Calculated properties

With HSE06, we obtain for GaAl4P2As3 (I-4m2) a unit cell volume (20 atoms) of 438.4 Å³.